Simulation summary

Calculations on Ta2GaSe2 (space group R-3m) (+1.5% biaxial strain in the (0001) plane, other dimensions held) with rev-vdW-DF2 yield a N(E) within ~0.2 eV of EF of 0.467 states/eV per atom, an elastic strain energy of 5.225 meV per atom and a half-trace of the in-plane stress tensor (compression negative) of 2.788 GPa.